Task: estimate the DFT (r2SCAN) result for SiSn in P63mc.
Answer: unit cell volume (4 atoms) 108.7 Å³

Task: estimate the DFT (r2SCAN) result for Nb10O23 in C2/m.
Answer: unit cell volume 908.2 Å³, number of atoms in the cell 66 and volume per atom 13.76 Å³

Q: What does DFT (r2SCAN) give for hexagonal actinium nitride in P63mc, #186?
A: The unit cell volume is 99.80 Å³ and the number of atoms in the cell is 4.

Q: What does r2SCAN+U give for LiCo(PO4)F in P-1?
A: The unit cell volume is 170.7 Å³, the number of atoms in the cell is 16 and the volume per atom is 10.67 Å³.

Q: What does MS0 give for tetragonal potassium azide in P4/mmm, #123?
A: The unit cell volume is 69.83 Å³ and the number of atoms in the cell is 4.

Task: estimate the DFT (PBE) result for orthorhombic Ba3SrSb2 in Immm, #71.
Answer: unit cell volume 514.9 Å³ and number of formula units Z 2

Q: What does PET-OMat-S (machine-learned potential) give for orthorhombic Fe7Pt8Ni in Cmmm, #65?
A: The unit cell volume is 417.0 Å³ and the number of formula units Z is 2.

Task: estimate the B3LYP result for orthorhombic RbCu2VS4 in Ama2, #40.
Answer: unit cell volume 812.2 Å³, number of atoms in the cell 32 and volume per atom 25.38 Å³

Q: What does PET-OMat-S (machine-learned potential) give for trigonal MgCoO2 in P3m1, #156 (remark: not the ground state)?
A: The unit cell volume is 49.01 Å³ and the number of formula units Z is 1.

Task: estimate the DFT (r2SCAN) result for rhombohedral Ba2NiGe in R3m, #160.
Answer: unit cell volume (hexagonal axes, 12 atoms) 436.2 Å³

Q: What does DFT (PBEsol) give for zinc-blende CdS in F-43m?
A: The unit cell volume (Z = 4) is 198.6 Å³.

Q: What does r2SCAN+rVV10 give for LiBaBiTe in P4/nmm?
A: The unit cell volume (Z = 2) is 254.0 Å³ and the volume per atom is 31.75 Å³.

Q: What does MACE-MPA-0 (machine-learned potential) give for rhombohedral HfCoGe2Si2 in R3m, #160?
A: The unit cell volume (hexagonal axes, Z = 3) is 292.5 Å³.

Q: What does DFT (r2SCAN) give for orthorhombic Co3CuPtNi3 in Fmmm, #69?
A: The unit cell volume is 739.7 Å³ and the number of atoms in the cell is 64.

Q: What does DFT (r2SCAN) give for tetragonal La5Mg4Al in P4/m, #83?
A: The unit cell volume (10 atoms) is 306.1 Å³ and the volume per atom is 30.61 Å³.

Task: estimate the DFT (r2SCAN) result for hexagonal W2AlC in P63/mmc, #194.
Answer: unit cell volume (Z = 2) 106.0 Å³

Task: estimate the r2SCAN+rVV10 result for TlBa2GdTe4 in Fmm2.
Answer: unit cell volume 1255 Å³, number of formula units Z 4 and volume per atom 39.22 Å³

Task: estimate the HISS result for trigonal Ta3NbVN5 in P3m1, #156.
Answer: unit cell volume 101.5 Å³, number of formula units Z 1 and volume per atom 10.15 Å³

Task: estimate the vdW-DF2 result for CdO in Fm-3m.
Answer: unit cell volume 115.3 Å³ and number of formula units Z 4

Q: What does MACE-MPA-0 (machine-learned potential) give for monoclinic HfTiV2O8 in Cm, #8?
A: The unit cell volume (24 atoms) is 308.4 Å³.

Q: What does r2SCAN+rVV10 give for monoclinic InScAl2O6 in P21/c, #14?
A: The unit cell volume is 215.8 Å³ and the number of formula units Z is 2.

Task: estimate the DFT (r2SCAN) result for monoclinic La2CdAs4 in Cm, #8.
Answer: unit cell volume 359.0 Å³ and number of atoms in the cell 14

Task: estimate the GFN1-xTB (tight binding) result for orthorhombic W3MoSe8 in Pmm2, #25.
Answer: unit cell volume (12 atoms) 228.5 Å³ and volume per atom 19.04 Å³

Task: estimate the mBEEF result for CrB-type vanadium monoboride.
Answer: unit cell volume (Z = 4) 71.39 Å³ and volume per atom 8.924 Å³

Q: What does DFT (PBEsol) give for orthorhombic InGa3AsSb3 in Amm2, #38 (remark: doubtful: two programs disagree under PBEsol)?
A: The unit cell volume is 456.1 Å³ and the number of formula units Z is 2.

Task: estimate the TM result for orthorhombic WV3C4 in Amm2, #38 (remark: doubtful: the cell isn't fully relaxed).
Answer: unit cell volume (Z = 2) 186.8 Å³

Task: estimate the PET-OMat-S (machine-learned potential) result for trigonal Co2NiSi6 in P-3m1, #164.
Answer: unit cell volume (9 atoms) 116.0 Å³ and volume per atom 12.89 Å³

Q: What does DFT (r2SCAN) give for tetragonal FeRh4CuGa2 in P4/mmm, #123?
A: The unit cell volume is 105.7 Å³, the number of atoms in the cell is 8 and the volume per atom is 13.21 Å³.

Q: What does HSE12 give for tetragonal Zn2SSe in P-4m2, #115?
A: The unit cell volume is 171.4 Å³ and the number of formula units Z is 2.

Task: estimate the PBEsol+D3 result for tetragonal Al3PAs2 in I-4m2, #119.
Answer: unit cell volume 265.1 Å³ and number of atoms in the cell 12

Q: What does r2SCAN+D3(BJ)-ATM give for orthorhombic Ca2ZnAl in Cmcm, #63?
A: The unit cell volume (16 atoms) is 390.3 Å³ and the volume per atom is 24.39 Å³.

Task: estimate the DFT (PBEsol) result for kesterite-type copper zinc germanium sulfide.
Answer: unit cell volume (16 atoms) 290.9 Å³